Computed values

formula, symmetry, theory, result
Ba2InAlTe5, Cmc21, r²SCAN+rVV10, electron density of states mass 2.1 m_e; effective density of conduction states at 300 K 7.8e+19 per cm³; distance to the next conduction band 0.06 eV; hole mass 1.2 m_e; hole density of states mass 1.9 m_e; effective density of valence states at 300 K 6.4e+19 per cm³
alpha-K₂TaF₇, -, r2SCAN, electron density of states mass 38 m_e; effective density of conduction states at 300 K 6e+21 per cm³; distance to the next conduction band 0.00 eV; hole density of states mass 28 m_e; effective density of valence states at 300 K 3.7e+21 per cm³; distance to the next valence band 0.00 eV
Mg₁₄NiAlO₁₆, "P4/mmm, tetragonal", r²SCAN+U, electron density of states mass 0.36 m_e; effective density of conduction states at 300 K 5.5e+18 per cm³; distance to the next conduction band of its spin 1.94 eV; hole density of states mass 14 m_e; effective density of valence states at 300 K 1.4e+21 per cm³; distance to the next valence band of its spin 0.83 eV
Li₂AlH₅, "Cmcm, orthorhombic", r2SCAN, electron density of states mass 0.90 m_e; effective density of conduction states at 300 K 2.1e+19 per cm³; distance to the next conduction band 1.23 eV; hole mass 1.4 m_e; hole density of states mass 2.1 m_e; effective density of valence states at 300 K 7.4e+19 per cm³
La₃LuZr₄O₁₄, "R-3m, rhombohedral", r2SCAN, electron density of states mass 0.81 m_e; effective density of conduction states at 300 K 1.8e+19 per cm³; distance to the next conduction band 0.82 eV; hole mass 2.2 m_e; hole density of states mass 7.5 m_e; effective density of valence states at 300 K 5.1e+20 per cm³
K₃UPu₂S₆, "C2/m, monoclinic", r²SCAN+rVV10, electron density of states mass 5.6 m_e; effective density of conduction states at 300 K 3.3e+20 per cm³; distance to the next conduction band of its spin 0.05 eV; distance to the conduction bottom of the other spin 0.79 eV; hole mass 3.8 m_e; hole density of states mass 7.2 m_e
Rb₂PbZnO₄, "I-4, tetragonal", r2SCAN, electron density of states mass 0.42 m_e; effective density of conduction states at 300 K 6.7e+18 per cm³; distance to the next conduction band 4.45 eV; hole mass 1.6 m_e; hole density of states mass 1.6 m_e; effective density of valence states at 300 K 5e+19 per cm³
LiPuSe₂, "R-3m, rhombohedral", r2SCAN, electron density of states mass 20 m_e; effective density of conduction states at 300 K 2.2e+21 per cm³; distance to the next conduction band of its spin 0.00 eV; distance to the conduction bottom of the other spin 1.13 eV; hole mass 0.52 m_e; hole density of states mass 0.53 m_e
MgSeO3, Pnma, r2SCAN, electron density of states mass 3.1 m_e; effective density of conduction states at 300 K 1.4e+20 per cm³; distance to the next conduction band 0.00 eV; hole mass 2.5 m_e; hole density of states mass 4.0 m_e; effective density of valence states at 300 K 2e+20 per cm³
ordered MgTe₀.₅Se₀.₅, "R-3m, rhombohedral", r2SCAN, electron density of states mass 0.58 m_e; effective density of conduction states at 300 K 1.1e+19 per cm³; distance to the next conduction band 2.26 eV; hole mass 0.64 m_e; hole density of states mass 1.8 m_e; effective density of valence states at 300 K 6.2e+19 per cm³
Tl₂BeBr₄, "P2₁/m, monoclinic", r²SCAN+rVV10, electron density of states mass 0.75 m_e; effective density of conduction states at 300 K 1.6e+19 per cm³; distance to the next conduction band 0.10 eV; hole mass 1.4 m_e; hole density of states mass 3.5 m_e; effective density of valence states at 300 K 1.7e+20 per cm³
Li₂BaCoO₄, "I-42m, tetragonal", r²SCAN+U, electron density of states mass 2.5 m_e; effective density of conduction states at 300 K 1e+20 per cm³; distance to the next conduction band of its spin 0.03 eV; distance to the conduction bottom of the other spin 3.03 eV; hole mass 3.0 m_e; hole density of states mass 5.5 m_e
Ni₅FeO₄(BO₃)₂, "Pmc2₁, orthorhombic", r²SCAN+U, electron density of states mass 4.0 m_e; effective density of conduction states at 300 K 2e+20 per cm³; distance to the next conduction band of its spin 0.00 eV; hole mass 2.4 m_e; hole density of states mass 3.4 m_e; effective density of valence states at 300 K 1.6e+20 per cm³
RbNa₂ScCl₆, "C2, monoclinic", r²SCAN+rVV10, electron density of states mass 15 m_e; effective density of conduction states at 300 K 1.4e+21 per cm³; distance to the next conduction band 0.00 eV; hole mass 8.5 m_e; hole density of states mass 14 m_e; effective density of valence states at 300 K 1.3e+21 per cm³
Ca2YW2O8(AsO4), I41/a, r2SCAN, electron density of states mass 2.6 m_e; effective density of conduction states at 300 K 1e+20 per cm³; distance to the next conduction band 0.00 eV; hole mass 7.6 m_e; hole density of states mass 11 m_e; effective density of valence states at 300 K 8.8e+20 per cm³
Ba₂CrTaSe₆, "C2/m, monoclinic", r²SCAN+rVV10, electron density of states mass 1.4 m_e; effective density of conduction states at 300 K 4.3e+19 per cm³; distance to the next conduction band of its spin 0.05 eV; hole mass 0.60 m_e; hole density of states mass 1.1 m_e; effective density of valence states at 300 K 3.1e+19 per cm³
CoPO4, I-4, r²SCAN+U, electron density of states mass 8.9 m_e; effective density of conduction states at 300 K 6.7e+20 per cm³; distance to the next conduction band of its spin 0.88 eV; hole mass 4.2 m_e; hole density of states mass 4.3 m_e; effective density of valence states at 300 K 2.2e+20 per cm³
thenardite-type Cd₂SiO₄, -, r2SCAN, electron density of states mass 0.32 m_e; effective density of conduction states at 300 K 4.5e+18 per cm³; distance to the next conduction band 3.57 eV; hole mass 3.5 m_e; hole density of states mass 4.7 m_e; effective density of valence states at 300 K 2.5e+20 per cm³
Li₂Mg₃NpS₆, "C2/m, monoclinic", r2SCAN, electron density of states mass 9.9 m_e; effective density of conduction states at 300 K 7.8e+20 per cm³; distance to the next conduction band of its spin 0.00 eV; hole mass 6.7 m_e; hole density of states mass 6.3 m_e; effective density of valence states at 300 K 3.9e+20 per cm³
BiIrS, "Pca2₁, orthorhombic", r2SCAN, electron density of states mass 1.0 m_e; effective density of conduction states at 300 K 2.6e+19 per cm³; distance to the next conduction band 0.00 eV; hole mass 0.60 m_e; hole density of states mass 1.6 m_e; effective density of valence states at 300 K 5.1e+19 per cm³
Cs₃SnPSe₇, "P-1, triclinic", r²SCAN+rVV10, electron density of states mass 1.8 m_e; effective density of conduction states at 300 K 5.9e+19 per cm³; distance to the next conduction band 0.10 eV; hole mass 18 m_e; hole density of states mass 9.9 m_e; effective density of valence states at 300 K 7.8e+20 per cm³
Cs₂AgHgCl₆, "I4/mmm, tetragonal", r²SCAN+rVV10, electron density of states mass 2.9 m_e; effective density of conduction states at 300 K 1.2e+20 per cm³; distance to the next conduction band of its spin 2.05 eV; hole mass 0.88 m_e; hole density of states mass 2.3 m_e; effective density of valence states at 300 K 8.8e+19 per cm³
C26H34N4O10, P-1, r²SCAN+rVV10, electron density of states mass 13 m_e; effective density of conduction states at 300 K 1.2e+21 per cm³; distance to the next conduction band 0.01 eV; hole density of states mass 15 m_e; effective density of valence states at 300 K 1.5e+21 per cm³; distance to the next valence band 0.23 eV
KBaAuS2, P2/c, r²SCAN+rVV10, electron density of states mass 0.67 m_e; effective density of conduction states at 300 K 1.4e+19 per cm³; distance to the next conduction band 0.47 eV; hole mass 1.4 m_e; hole density of states mass 2.7 m_e; effective density of valence states at 300 K 1.1e+20 per cm³